Calculations on K7NaSn8O12 (R32) with HSE06 yield a cell volume V (hexagonal axes, 84 atoms) of 1777 Å³.
Calculations on BaLa₂Cu₂O₆ (I4/mmm) with GGA-PBE yield a cell volume V of 317.6 Å³, a number of atoms in the cell of 22 and a volume per atom of 14.44 Å³.
Calculations on PbCr₃SnO₉ (Cc) with PBE+U yield a cell volume V (Z = 4) of 834.4 Å³ and a volume per atom of 14.90 Å³.
Calculations on Y3WHf3N8 (R-3m) with r²SCAN yield a cell volume V (hexagonal axes, 45 atoms) of 589.3 Å³.
With GGA-PBEsol, we obtain for Sn₅SSe₂Te₂ (R3m) a cell volume V (hexagonal axes) of 825.6 Å³ and a number of atoms in the cell of 30.
Calculations on MoWO₅ (Amm2) with PET-OMAD-S (machine-learned potential) yield a cell volume V of 183.5 Å³ and a number of formula units Z of 2.
Calculations on HfNi₆Si₆ (P6/mmm) with r²SCAN yield a cell volume V of 156.2 Å³, a number of atoms in the cell of 13 and a volume per atom of 12.02 Å³.
Calculations on full-Heusler TiRu₂Ge with LDA yield a cell volume V of 212.7 Å³ and a number of formula units Z of 4.
With r²SCAN, we obtain for Ca₃Zn₂Ga₂ (Pbcm) a cell volume V of 655.5 Å³ and a number of formula units Z of 4.
Calculations on InGa₃Sb₄ (R3m) with GGA-PBE yield a cell volume V (hexagonal axes) of 759.1 Å³ and a number of formula units Z of 3.
Calculations on MgSn3 (P3m1) with r²SCAN yield a cell volume V of 390.6 Å³ and a number of formula units Z of 3.
Calculations on silver antimony sulfide (Pnma) with HSE06 yield a cell volume V (Z = 4) of 383.3 Å³ and a volume per atom of 23.96 Å³.
With HSE06, we obtain for RbSrAlF₆ (I4̄) a cell volume V (18 atoms) of 278.1 Å³.
Calculations on NbV5Ir2 (P-4m2) with PET-MAD-S 1.6 (machine-learned potential) yield a cell volume V (8 atoms) of 113.0 Å³.
Calculations on Rb₂AuMnCl₆ (P3̄m1) with MACE-MPA-0 (machine-learned potential) yield a cell volume V of 287.3 Å³, a number of atoms in the cell of 10 and a volume per atom of 28.73 Å³.
With r2SCAN+rVV10, we obtain for diantimony trioxide (Fd3̄m) a cell volume V of 1366 Å³, a number of atoms in the cell of 80 and a volume per atom of 17.08 Å³.
With HSE06, we obtain for sodium hexafluorostannate (P3̄1m) a cell volume V of 124.9 Å³ and a number of formula units Z of 1.
With MACE-MPA-0+D3(BJ) (machine-learned potential), we obtain for GeSiO4 (P21) a cell volume V of 185.9 Å³ and a number of formula units Z of 2.
Calculations on SrCaFeN₂ (C2/m) with PET-OMat-S (machine-learned potential) (remark: not the ground state) yield a cell volume V of 351.3 Å³, a number of formula units Z of 4 and a volume per atom of 17.57 Å³.
Calculations on Na2Nb2MoS6 (R32) with r²SCAN yield a cell volume V (hexagonal axes, 33 atoms) of 629.6 Å³.
With r²SCAN, we obtain for Si3S4 (P212121) a cell volume V (Z = 8) of 1427 Å³.
Calculations on Cd4Hg4Te3SSe4 (R3m) with Stillinger-Weber (force field) yield a cell volume V (hexagonal axes) of 1426 Å³ and a number of atoms in the cell of 48.
Calculations on MgHg3Se3Te (P3m1) with r²SCAN yield a cell volume V of 242.1 Å³, a number of formula units Z of 1 and a volume per atom of 30.26 Å³.
With r2SCAN+rVV10, we obtain for In₂UTe₃ (C2/m) a cell volume V (Z = 4) of 814.8 Å³.
With r²SCAN, we obtain for Cr7Pt (I4/mmm) (remark: doubtful) a cell volume V of 219.3 Å³, a number of formula units Z of 2 and a volume per atom of 13.71 Å³.
Calculations on BiCuO₂ (P6₃/mmc) with r²SCAN yield a cell volume V (Z = 2) of 137.6 Å³.
Calculations on RbK₃Na₂P₂ (P3m1) with r2SCAN+SOC yield a cell volume V of 249.9 Å³ and a number of formula units Z of 1.
With SevenNet-0 (machine-learned potential), we obtain for NbTaC2 (R-3m) a cell volume V (hexagonal axes) of 272.5 Å³, a number of formula units Z of 6 and a volume per atom of 11.35 Å³.
Calculations on Hf4PtGa3 (Pmm2) with r²SCAN yield a cell volume V (8 atoms) of 149.4 Å³.
With SevenNet-l3i5 (machine-learned potential), we obtain for SrIrZn₂ (P6₃/mmc) a cell volume V of 174.0 Å³, a number of formula units Z of 2 and a volume per atom of 21.75 Å³.
Calculations on CsHBr₂ (I4/mcm) with r2SCAN+rVV10 yield a cell volume V of 533.8 Å³ and a number of atoms in the cell of 16.
With MACE-MPA-0 (machine-learned potential), we obtain for In₄BiSb₃ (I4mm) a cell volume V of 500.9 Å³ and a number of atoms in the cell of 16.